First-principles data

Ti4RhIr2 (space group R-3m, no. 166); DFT-r2SCAN; formation energy: -0.81 eV per atom
LiPbUCl6 (space group P-31c, no. 163); r²SCAN+U; formation energy: -1.89 eV per atom
Ti2Ag2InGa (space group P-6m2, no. 187); DFT-PBEsol; formation energy: -0.13 eV per atom
Ca2PdIn8 (space group P4/mmm, no. 123); DFT-r2SCAN; formation energy: -0.44 eV per atom
C11H12Au2Cl8N2 (space group Ima2, no. 46); r²SCAN+rVV10; formation energy: -0.24 eV per atom
Sc5Sn3As (space group P63/mcm, no. 193); DFT-r2SCAN; formation energy: -0.93 eV per atom
Cs2InGaF6 (space group R3, no. 146); DFT-r2SCAN; formation energy: -2.77 eV per atom
cubic antiperovskite Sr3SnO; DFT-HSE06; formation energy: -1.57 eV per atom
CaLaPd2Sb2 (space group P-3m1, no. 164); PET-OMat-S (machine-learned potential); formation energy: -1.02 eV per atom
NbWRuC3 (space group Cm, no. 8); DFT-r2SCAN; formation energy: -0.06 eV per atom
CaCl2-type calcium dibromide; r²SCAN-L; formation energy: -2.21 eV per atom; vs lab value: formation enthalpy = -682.8 kJ/mol
WGe2 (tungsten digermanide) (space group I4/mmm, no. 139); DFT-HSE06 (remark: doubtful: it includes the strain energy of another functional's geometry); formation energy: 0.06 eV per atom
Sc2H2IBr3 (space group P3m1); SG4 (remark: doubtful: it includes the strain energy of another functional's geometry); formation energy: -1.34 eV per atom
Ca6SSe3Te2 (space group C2/m, no. 12); PET-OMAD-S (machine-learned potential); formation energy: -1.92 eV per atom
Rb3CoO3 (space group P63/m, no. 176); r²SCAN+U; formation energy: -1.41 eV per atom
ZrRuGa (space group P-62m, no. 189); DFT-HSE06; formation energy: -0.80 eV per atom
IrB3 (space group P63/mmc, no. 194); DFT-r2SCAN; formation energy: -0.02 eV per atom
Cu2ZnGaSi2P3S3 (space group P31, no. 144); DFT-r2SCAN; formation energy: -0.52 eV per atom
Nb2Se5 (space group Pmmn, no. 59); r²SCAN+D3(BJ); formation energy: -0.55 eV per atom
Sr2MgPt4In3 (space group P-4m2); DFT-r2SCAN; formation energy: -0.80 eV per atom
TiCr2Ir3 (space group P2/c); DFT-r2SCAN; formation energy: -0.48 eV per atom
Ba4CaSb3O12 (space group Im-3m, no. 229); DFT-r2SCAN; formation energy: -2.46 eV per atom
Li5Si (space group P-62m, no. 189); MACE-MPA-0 (machine-learned potential); formation energy: -0.16 eV per atom
RbRh2HgSn5 (space group I4/mcm, no. 140); DFT-r2SCAN; formation energy: -0.27 eV per atom
Y2PdAg (space group Fm-3m, no. 225); DFT-r2SCAN; formation energy: -0.59 eV per atom
RaBa4Nb2O9 (space group I4mm, no. 107); DFT-r2SCAN; formation energy: -2.96 eV per atom
La3RhPd (space group P-1, no. 2); DFT-r2SCAN; formation energy: -0.66 eV per atom
Pt5Pd3 (space group P4/mmm, no. 123); DFT-HSE06 (remark: doubtful: it includes the strain energy of another functional's geometry); formation energy: -0.02 eV per atom
La5Bi2Th3SbO8Te (space group P4mm, no. 99); DFT-HSE06; formation energy: -2.94 eV per atom
Ba2CaB6O12 (space group R-3, no. 148); r²SCAN+rVV10; formation energy: -2.96 eV per atom
TiZrGe (space group Ima2, no. 46); r²SCAN+D3(BJ); formation energy: -0.70 eV per atom
Ag3Br3F (space group Cmcm, no. 63); r²SCAN+rVV10; formation energy: -0.60 eV per atom